{"compound": "orthorhombic Si2Te", "space_group": "Cmcm, no. 63", "method": "r²SCAN+D4, harmonic, at constant volume", "harmonic heat capacity at 298 K by r2SCAN [J/(mol K)]": 64.2}
{"compound": "cubic barium strontium gold arsenide BaSrAuAs", "space_group": "F-43m, no. 216", "method": "r2SCAN", "lowest Γ-point phonon frequency excluding acoustic modes (imaginary reported as negative) [1/cm]": 60.18, "directionally averaged linear coefficient of thermal expansion (CTE) at 300 K [ppm/K]": 18.20, "mode-averaged Grüneisen parameter at T = 300 K": 1.699, "heat capacity at 300 K under constant pressure [J/(mol K)]": 101.00, "entropy at 298.15 K [J/(mol K)]": 200.84}
{"compound": "2H-molybdenum sulfide selenide (MoSeS)", "space_group": "P63mc, no. 186", "method": "r²SCAN+rVV10", "isochoric heat capacity C_V at T = 50 K [J/(mol K)]": 10.5, "isochoric heat capacity C_V at T = 100 K [J/(mol K)]": 31.5, "isochoric heat capacity C_V at T = 200 K [J/(mol K)]": 56.7, "isochoric heat capacity C_V at T = 298 K [J/(mol K)]": 65.4, "isochoric heat capacity C_V at T = 600 K [J/(mol K)]": 72.3, "isochoric heat capacity C_V at T = 1000 K [J/(mol K)]": 73.8}
{"compound": "TiFe3", "space_group": "Pm-3m", "method": "PBEsol+DMFT", "Sommerfeld constant [mJ/(mol K²)]": 49.88}